Calculated properties

CuCs$_{2}$As (space group #63) / DFT (PBEsol) / unit cell volume (16 atoms): 533.8 Å³
RhFe$_{4}$Ti$_{5}$ (space group #123) / SevenNet-0 (machine-learned potential) / unit cell volume: 133.6 Å³ / number of atoms in the cell: 10 / volume per atom: 13.36 Å³
Sr2NBr (space group R-3m) / PET-MAD-S 1.6 (machine-learned potential) / unit cell volume (hexagonal axes): 295.5 Å³ / number of formula units Z: 3 / volume per atom: 24.63 Å³
CaMgPI (space group R3m) / PBE+D3(BJ) / unit cell volume (hexagonal axes): 309.1 Å³ / number of atoms in the cell: 12
SnSi3 (space group P3m1) / DFT (PBEsol) / unit cell volume (16 atoms): 369.4 Å³
Sc$_{2}$Rb$_{2}$Sb$_{2}$S (space group #139) / r2SCAN+rVV10 / unit cell volume: 442.5 Å³ / number of atoms in the cell: 14
wolframite-type WMgO$_{4}$ (space group #13) / r2SCAN+D3(BJ) / unit cell volume (12 atoms): 129.8 Å³
SnLi$_{8}$ (space group #139) / PET-OMAD-S (machine-learned potential) / unit cell volume: 337.6 Å³ / number of atoms in the cell: 18 / volume per atom: 18.75 Å³
Fr$_{2}$TeO$_{2}$F$_{4}$ (space group #12) / r2SCAN meta-GGA / unit cell volume: 369.7 Å³ / number of atoms in the cell: 18
Al$_{2}$Nb$_{3}$Ti$_{3}$C$_{4}$ (space group #164) / r2SCAN meta-GGA / unit cell volume (Z = 1): 157.1 Å³
In$_{8}$AgLi$_{2}$ (space group #123) / r2SCAN meta-GGA / unit cell volume (Z = 1): 258.2 Å³ / volume per atom: 23.47 Å³
ScYS$_{3}$ (space group #63) / r2SCAN meta-GGA / unit cell volume (Z = 4): 414.0 Å³ / volume per atom: 20.70 Å³
Ta$_{5}$Ge (space group #147) / r2SCAN meta-GGA / unit cell volume (24 atoms): 419.0 Å³
CoFeMnTi (space group #216) / DFT (PBEsol) / unit cell volume: 187.2 Å³ / number of atoms in the cell: 16
Ta$_{2}$As (space group #189) / BEEF-vdW / unit cell volume (Z = 3): 153.1 Å³
NbTaLiKS$_{6}$ (space group #146) / DFT (PBEsol) / unit cell volume (hexagonal axes): 621.8 Å³ / number of formula units Z: 3
TiZnK$_{2}$Se$_{4}$ (space group #121) / DFT (PBEsol) / unit cell volume: 405.4 Å³ / number of formula units Z: 2
Si$_{5}$C$_{2}$N$_{4}$ (space group #36) / HSE06 hybrid DFT / unit cell volume (Z = 4): 462.4 Å³ / volume per atom: 10.51 Å³
Ni5In4Sn (space group Cm) / r2SCAN meta-GGA / unit cell volume (20 atoms): 331.0 Å³
Zn$_{2}$Hf$_{2}$N (space group #2) / r2SCAN meta-GGA / unit cell volume: 230.4 Å³ / number of formula units Z: 3
Ga$_{4}$InBSb$_{6}$ (space group #156) / DFT (PBEsol) / unit cell volume: 331.8 Å³ / number of atoms in the cell: 12
Ga$_{4}$NP$_{3}$ (space group #156) / DFT (PBEsol) / unit cell volume: 142.7 Å³ / number of formula units Z: 1
SrZrO3 (space group C2/c) / SevenNet-0 (machine-learned potential) / unit cell volume (40 atoms): 643.1 Å³
TaV2N3 (space group R32) / optB88-vdW / unit cell volume (hexagonal axes): 170.6 Å³ / number of formula units Z: 3 / volume per atom: 9.478 Å³
SrAg3 (space group R-3m) / HSE06 hybrid DFT / unit cell volume (hexagonal axes): 310.8 Å³ / number of formula units Z: 3
GaW$_{2}$C (space group #160) / DFT (PBEsol) / unit cell volume (hexagonal axes): 155.4 Å³ / number of atoms in the cell: 12
Cr$_{2}$O$_{3}$ (space group #167) / PBEsol+U / unit cell volume (hexagonal axes, 30 atoms): 293.7 Å³
HfZrGe2 (space group Pmmn) / DFT (PBE) / unit cell volume: 153.4 Å³ / number of atoms in the cell: 8 / volume per atom: 19.18 Å³
Bi$_{2}$Ca$_{4}$O (space group #139) / PBE+D3(BJ) / unit cell volume (14 atoms): 367.9 Å³
AlAg$_{8}$ (space group #139) / HISS / unit cell volume (Z = 2): 313.1 Å³
Al$_{5}$Ta$_{3}$ (space group #42) / HSEsol / unit cell volume: 525.0 Å³ / number of atoms in the cell: 32
In$_{7}$Li (space group #225) / DFT (PBEsol) / unit cell volume (Z = 4): 774.2 Å³